Computed values

compound; theory; result
Al(110) [Fm-3m] on Ag2GeS3(100) [Cmc21]; r2SCAN+rVV10; "shortest interatomic distance across the interface 2.25 Å; interface dipole potential step ΔV -0.675 eV"
Ir3Si(001) [I4/mcm] on Bi2Te3(0001) [R-3m]; r2SCAN+rVV10; "shortest interatomic distance across the interface 2.64 Å; interface dipole potential step ΔV 0.858 eV"
NdS(100) [Fm-3m] on SnO2(110) [P42/mnm]; r2SCAN+rVV10; "shortest interatomic distance across the interface 2.18 Å; interface dipole potential step ΔV -3.50 eV"
SiO2(100) [P41212] on Sc2O3(110) [Ia-3]; r2SCAN+rVV10; shortest interatomic distance across the interface 1.63 Å
Co2Al9(001) [P21/c] on Cu2CdSnTe4(001) [I-42m]; r2SCAN+rVV10; "shortest interatomic distance across the interface 2.44 Å; interface dipole potential step ΔV -0.338 eV"
Sb2Te(0001) [P-3m1] on GeTe(11-20) [R3m]; r2SCAN+rVV10; "shortest interatomic distance across the interface 3.21 Å; interface dipole potential step ΔV -0.166 eV"
Mg(10-10) [P63/mmc] on TiO2(101) [I41/amd]; r2SCAN+rVV10; "shortest interatomic distance across the interface 1.94 Å; interface dipole potential step ΔV -1.30 eV"
Pd(111) [Fm-3m] on K2SO4(100) [Pnma]; r2SCAN+rVV10; "shortest interatomic distance across the interface 2.46 Å; interface dipole potential step ΔV 2.10 eV"
C(110) [Fd-3m] on Sr2SnS4(010) [Ama2]; r2SCAN+rVV10; shortest interatomic distance across the interface 1.94 Å
SiO2(100) [P41212] on Si2CN4(100) [Aea2]; r2SCAN+rVV10; shortest interatomic distance across the interface 1.61 Å
Hf(0001) [P63/mmc] on MoTe2(0001) [P63/mmc]; r2SCAN+rVV10; "shortest interatomic distance across the interface 2.92 Å; interface dipole potential step ΔV 0.31 eV"
LaPd3(110) [Pm-3m] on CaMg2Sb2(0001) [P-3m1]; r2SCAN+rVV10; "shortest interatomic distance across the interface 2.65 Å; interface dipole potential step ΔV 0.631 eV"